Calculated properties

Na3Mg2Mo3O8 (I213, No. 199) | r2SCAN+U | shear modulus: 83 GPa | Young's modulus: 206 GPa
Rb3LaPu2S6 (C2/m, No. 12) | r2SCAN+rVV10 | sizes of spin moments (with spin-orbit coupling, Pu): 4.56 μB | net spin moment (with spin-orbit coupling): 9.69 μB per formula unit